| formula | symmetry | system | theory | remark | result | expt. |
|---|---|---|---|---|---|---|
| Ba2Sn0.111Zr0.889O4 | I4/mmm | random alloy | hybrid DFT (HSE06) | - | calculated band gap 4.82 eV | - |
| orthorhombic CoFeTa | Imma | - | DFT (r2SCAN) | - | plasma frequency 3.69 eV; rms Fermi velocity 2.50 ×10⁵ m/s; resistivity times mean free path 9.67 ×10⁻¹⁶ Ω m²; lowest plasma frequency 3.55 eV; highest plasma frequency 3.79 eV; resistivity times mean free path along best axis 9.28 ×10⁻¹⁶ Ω m² | - |
| tetragonal BiI2O2Y | P4mm | +3% biaxial (001) strain at constant perpendicular cell length | rVV10 | - | lowest optical phonon at the zone centre (negative if imaginary) 26.97 cm⁻¹ | - |
| HgAs2 | P-3m1 | holes | r²SCAN with spin–orbit coupling | The undoped crystal's own electrons and holes change the coefficient by 10 μV/K or more up to 10¹⁸ per cm³ at 300 K, up to 10¹⁹ at 600 K and up to 10²⁰ at 900 K, and the second set's often at heavier doping and lower temperature too. Those values, of which some even have their sign reversed, hang on the gap, and on giving electrons and holes the same relaxation time. r2SCAN usually makes a gap too narrow. HSE06 gives these bands a gap of 0.26 eV | Seebeck coefficient at 300 K (doping 1e+18 per cm³) 248 μV/K; Seebeck coefficient at 300 K (doping 1e+19 per cm³) 257 μV/K; Seebeck coefficient at 300 K (doping 1e+20 per cm³) 95 μV/K; Seebeck coefficient at 300 K (doping 1e+21 per cm³) 19 μV/K | - |
| hexagonal CuLuO2 | P63/mmc | - | DFT (PBEsol) | without LO-TO splitting | highest zone-center phonon frequency 738 cm-1 | - |
| Sr2La2O2S3 | C2/m | - | r²SCAN+D3(BJ)-ATM | doubtful: it includes the strain energy of another functional's geometry | formation energy -2.90 eV/atom | - |
| MgO3Si post-perovskite | Cmcm | - | DFT (r2SCAN) | - | lowest optical phonon at the zone centre (negative if imaginary) 205.4 cm⁻¹; mean lattice thermal conductivity at 300 K 16.55 W/(m K); mean lattice thermal conductivity at 300 K with a single isotope of each element 16.83 W/(m K) | MgO3Si (enstatite, Pbca): thermal conductivity = 4.34 W/(m K) (293 K) |
| BiSb3Te6 | P21/m | - | r²SCAN+rVV10 | - | elastic constant (C44) 3.6 GPa; elastic constant (C55) 11.0 GPa; elastic constant (C66) 20.0 GPa; elastic constant (C15) 4.0 GPa; elastic constant (C25) 4.3 GPa; elastic constant (C35) -4.3 GPa | - |